DFT results

Task: estimate the GLLB-SC result for magnesite (MgCO3) (space group R-3c).
Answer: reciprocal of the direction-averaged inverse hole effective mass 3.401 m_0

Q: What does GLLB-SC give for Cd2SSe (space group P-4m2) (-1% uniaxial strain along [001])?
A: The reciprocal of the direction-averaged inverse hole effective mass is 0.307 m_0.

Task: estimate the r2SCAN result for ordered Sn0.5Si0.5O2 (space group I4_1md).
Answer: reciprocal of the direction-averaged inverse hole effective mass 1.405 m_0

Q: What does PBEsol give for antifluorite K2Te (remark: doubtful)?
A: The reciprocal of the direction-averaged inverse hole effective mass is 8.447 m_0.

Task: estimate the PBEsol result for Sr4Cl7F (space group P-43m) (remark: doubtful).
Answer: reciprocal of the direction-averaged inverse hole effective mass 1.191 m_0

Q: What does PBE give for CdZnSiO4 (space group Pmma) (remark: doubtful)?
A: The reciprocal of the direction-averaged inverse hole effective mass is 2.750 m_0.

Task: estimate the PBE result for zinc-blende ZnO.
Answer: reciprocal of the direction-averaged inverse hole effective mass 0.338 m_0
When ZnO (wurtzite, P63mc) is measured, the hole mass is 0.59 m_e (single value).

Task: estimate the PBEsol result for ordered Ga0.5Al0.5N (space group R3m).
Answer: reciprocal of the direction-averaged inverse hole effective mass 0.502 m_0

Task: estimate the PBE result for zinc-blende ZnSe (space group F-43m).
Answer: reciprocal of the direction-averaged inverse hole effective mass 0.221 m_0
When ZnSe (F-43m) is measured, the hole mass is 0.6 m_e (zincblende).

Task: estimate the WC result for Al2AsSb (space group P-4m2) (at 2 GPa).
Answer: reciprocal of the direction-averaged inverse hole effective mass 0.196 m_0

Q: What does PBEsol give for ordered PbZr0.5Hf0.5O3 (space group Amm2) (remark: doubtful)?
A: The reciprocal of the direction-averaged inverse hole effective mass is 0.557 m_0.

Task: estimate the LDA result for Mg6Se2STe3 (space group P-62m) (remark: doubtful).
Answer: reciprocal of the direction-averaged inverse hole effective mass 0.306 m_0

Q: What does rev-vdW-DF2 give for Y2InN3 (space group C2/m)?
A: The reciprocal of the direction-averaged inverse hole effective mass is 0.830 m_0.

Q: What does optB86b-vdW give for ordered In0.5Ga0.5N (space group R-3m) (on the lattice of ScGaN2) (remark: doubtful)?
A: The reciprocal of the direction-averaged inverse hole effective mass is 0.611 m_0.

Task: estimate the PBE result for InB2N2P (space group P3m1).
Answer: reciprocal of the direction-averaged inverse hole effective mass 0.289 m_0

Task: estimate the r2SCAN result for zinc-blende BP (space group F-43m) (-1.2% biaxial strain in the (001) plane).
Answer: reciprocal of the direction-averaged inverse hole effective mass 0.256 m_0

Task: estimate the PBEsol+D3(BJ) result for zinc-blende InP (space group F-43m) (at 8 GPa).
Answer: reciprocal of the direction-averaged inverse hole effective mass 0.181 m_0
In experiments on InP (zincblende, F-43m) at ambient pressure, the hole mass is 0.6 m_e.

Task: estimate the PBEsol result for cubic GaP (+0.5% biaxial strain in the (001) plane).
Answer: reciprocal of the direction-averaged inverse hole effective mass 0.204 m_0, isotropic shear modulus μ (Hill approximation) 52.81 GPa, Hill-averaged Young's modulus 130.7 GPa, energy relative to the unstrained structure 0.403 meV atom⁻¹ and ν_VRH 0.238
In the lab, unstrained GaP (F-43m) shows a hole mass of 0.6 m_e (weighted average), a shear modulus of 56.5 GPa, a Young's modulus of 140 GPa and a Poisson's ratio of 0.31 (single crystal).

Task: estimate the PBE result for ZnS (space group F-43m) (on the lattice of ZnSe).
Answer: reciprocal of the direction-averaged inverse hole effective mass 0.313 m_0
Experimentally, unstrained ZnS (zincblende, F-43m) has a hole mass of 0.59 m_e (300 K).

Task: estimate the PBEsol result for MgGeN2 (space group R-3m).
Answer: reciprocal of the direction-averaged inverse hole effective mass 0.696 m_0

Task: estimate the PBEsol result for AlTaO4 (space group P2_1) (remark: doubtful).
Answer: reciprocal of the direction-averaged inverse hole effective mass 2.241 m_0

Q: What does rSCAN give for 3C-SiC (space group F-43m) (+1.6% uniaxial strain along [110])?
A: The reciprocal of the direction-averaged inverse hole effective mass is 0.478 m_0, the energy relative to the unstrained structure is 3.907 meV atom⁻¹ and the stress along the uniaxial loading direction (positive for tension) is 7.581 GPa.
Experimentally, unstrained SiC (3C, F-43m) has a hole mass of 0.45 m_e.

Q: What does PBEsol give for AlBAs2 (space group P-4m2) (-1% biaxial strain in the (001) plane)?
A: The reciprocal of the direction-averaged inverse hole effective mass is 0.219 m_0, the isotropic shear modulus μ (Hill approximation) is 62.52 GPa, the Hill-averaged Young's modulus is 155.4 GPa, the second-order elastic constant C11 is 198.2 GPa and the second-order elastic constant C12 is 28.55 GPa.

Q: What does r2SCAN give for ordered BaZr0.5Ti0.5O3 (space group Fm-3m) (+0.5% uniaxial strain along [110]) (remark: doubtful)?
A: The reciprocal of the direction-averaged inverse hole effective mass is 1.244 m_0.

Task: estimate the GLLB-SC result for ZrPdSn (space group F-43m).
Answer: reciprocal of the direction-averaged inverse hole effective mass 0.552 m_0

Task: estimate the WC result for ordered Hg0.25Zn0.75Se0.5Te0.5 (space group Pmm2) (+1.5% uniaxial strain along [100]).
Answer: reciprocal of the direction-averaged inverse hole effective mass 0.097 m_0

Task: estimate the PBEsol result for ordered Hf0.5Zr0.25Ti0.25O2 (space group I-42m) (-2% uniaxial strain along [110]).
Answer: reciprocal of the direction-averaged inverse hole effective mass 1.588 m_0, energy relative to the unstrained structure -0.344 meV atom⁻¹ and stress along the uniaxial loading direction (positive for tension) -0.044 GPa

Task: estimate the PW91 result for Zn2GeSe2S2 (space group Fmm2) (1 + 1 superlattice).
Answer: reciprocal of the direction-averaged inverse hole effective mass 0.373 m_0

Task: estimate the PBEsol result for SnSi6C7 (space group R3m) (+3% biaxial strain in the (0001) plane, other dimensions held).
Answer: reciprocal of the direction-averaged inverse hole effective mass 0.627 m_0, energy relative to the unstrained structure 31.30 meV atom⁻¹ and mean in-plane stress σ_∥ (positive = tensile) 14.18 GPa

Q: What does LDA give for chalcopyrite LiGaTe2 (space group I-42d) (at 2 GPa)?
A: The reciprocal of the direction-averaged inverse hole effective mass is 0.317 m_0.

Task: estimate the r2SCAN result for a free-standing 2D crystal of ordered PtSe0.5S0.5Te (remark: doubtful).
Answer: reciprocal of the direction-averaged inverse hole effective mass 1.171 m_0

Task: estimate the SCAN result for Na3LiBr4 (space group Pm-3m).
Answer: reciprocal of the direction-averaged inverse hole effective mass 1.001 m_0